Simulation summary

Formula	Space group	System	Theory	Calculated E_gap [eV]
AgC2N3 (silver dicyanamide)	Pnma	at 4 GPa	HSE06	4.76
Ag2CuPO4	P1	-	HSE06	1.63
TmZnAl	P63/mmc	-	optPBE-vdW	0.00
TlHgFCl2	P2_1/m	-	HSE06	3.36
MgMoN2	R3m	-	r²SCAN	0.96
IrAg2CuAl4	P3m1	-1.6% uniaxial strain along [11-20]	vdW-DF-cx	0.00
MgSnSb	P21/m	-	HSE06	0.00
Bi2Ge2Se5	P-3m1	-	GW (G0W0 from r2SCAN)	0.83
C13H13AgN2O2S	P-1	-	HSE06	3.62
C2H6Ag2N12	C2/c	-	r2SCAN+rVV10	0.79
BiAlO3	Pna2_1	-	G0W0 with spin-orbit coupling	4.84
Ba2Cu3O5	Cmmm	-	HSE06	0.00